Calculated properties

crystal & space group & functional & result \\
\hline
HfCuZn6 & P4/mmm & HISS & cell volume (8 atoms) 119.7 Å³ \\
AgScTe2 & P-3m1 & r²SCAN+rVV10 & volume of the unit cell 104.5 Å³; number of atoms in the cell 4; volume per atom 26.13 Å³ \\